{"compound": "CaTi(SO4)3", "space_group": "R3c, No. 161", "method": "DFT-r2SCAN", "energy above hull [meV/atom]": 0.0, "cohesive energy [eV/atom]": 4.98, "density [g/cm³]": 2.52}
{"compound": "RaF2", "space_group": "Fm-3m, No. 225", "method": "DFT-r2SCAN", "energy above hull [meV/atom]": 0.0, "cohesive energy [eV/atom]": 5.15, "density [g/cm³]": 6.72, "formation energy with spin-orbit coupling [eV/atom]": -4.069, "experimental value": "density = 6.75 g/cm³ (C1)"}
{"compound": "Cs3AcSb2Te6", "space_group": "C2/m, No. 12", "method": "r²SCAN+rVV10", "energy above hull [meV/atom]": 31, "cohesive energy [eV/atom]": 3.22, "density [g/cm³]": 5.49, "formation energy with spin-orbit coupling [eV/atom]": -0.982}
{"compound": "Ba4Zn3F14", "space_group": "P-62m, No. 189", "method": "DFT-r2SCAN", "energy above hull [meV/atom]": 16, "cohesive energy [eV/atom]": 4.69, "density [g/cm³]": 5.19}
{"compound": "Cs5GaBr6", "space_group": "C2/m, No. 12", "method": "r²SCAN+rVV10", "energy above hull [meV/atom]": 103, "cohesive energy [eV/atom]": 3.06, "density [g/cm³]": 3.83}
{"compound": "Lu2CuGe4O12", "space_group": "P-1, No. 2", "method": "r²SCAN+U", "energy above hull [meV/atom]": 25, "density [g/cm³]": 6.08}
{"compound": "CaCuV2O7", "space_group": "P2/c", "method": "r²SCAN+U", "energy above hull [meV/atom]": 4, "density [g/cm³]": 3.48}
{"compound": "Mg2PSe", "space_group": "Cmmm, No. 65", "method": "DFT-r2SCAN", "energy above hull [meV/atom]": 108, "cohesive energy [eV/atom]": 3.32, "density [g/cm³]": 3.10}